According to r²SCAN, NbCo3Ga2 (P4/mmm) has an interband ε2 (3 eV) of 14 and an interband ε2 (5 eV) of 12.